Simulation summary

NiPd3 (Pnma) / r²SCAN / unit cell volume 226.2 Å³ / number of atoms in the cell 16
O₆ScVY₂ (R3) / r2SCAN+U / unit-cell volume (hexagonal axes, 30 atoms) 368.1 Å³
Nb₅Pd₂ (I4/mmm) / r²SCAN / unit cell volume (14 atoms) 240.1 Å³ / volume per atom 17.15 Å³
BaHgSe₄Si (Ama2) / r2SCAN+rVV10 / volume of the conventional unit cell 818.4 Å³ / number of formula units Z 4 / volume per atom 29.23 Å³
AgCo₃ (Pmmm) / EAM (force field) / cell volume V 51.42 Å³ / number of formula units Z 1
ZrAu2 (I4/mmm) / GGA-PBEsol / unit cell volume (Z = 2) 109.6 Å³
Co₃Fe₃Ni₂ (Immm) / HSE06 / unit cell volume (16 atoms) 185.7 Å³
Heusler Co₂MnSi (Fm3̄m) / r²SCAN / volume of the unit cell 174.1 Å³ / number of atoms in the cell 16
AlBaSnZn₂ (I4mm) / r²SCAN / conventional cell volume (10 atoms) 241.3 Å³
CoMg₃O₄ (Pm3̄m) / r²SCAN / cell volume V 74.72 Å³ / number of formula units Z 1
Ge₃PtSr (I4mm) / GGA-PBEsol / unit-cell volume (10 atoms) 202.5 Å³
MnSbSnSr (Cmcm) / HISS / unit cell volume 476.9 Å³ / number of formula units Z 4